{"compound": "PuNiK2O6", "space_group": "I4/mmm", "method": "r2SCAN+U", "energy above hull [meV/atom]": 107, "density [g/cm³]": 6.12}
{"compound": "C7H7NO6Zn", "space_group": "C2/c", "method": "r2SCAN+rVV10", "energy above hull [meV/atom]": 139, "cohesive energy [eV/atom]": 4.97, "density [g/cm³]": 2.21}
{"compound": "BiBaRbO4", "space_group": "I4mm", "method": "r²SCAN", "energy above hull [meV/atom]": 0.0, "cohesive energy [eV/atom]": 4.16, "density [g/cm³]": 6.66, "formation energy with spin-orbit coupling [eV/atom]": -1.751}
{"compound": "MoPu2Ba3O9", "space_group": "Pc", "method": "r2SCAN+U", "energy above hull [meV/atom]": 26, "density [g/cm³]": 7.96}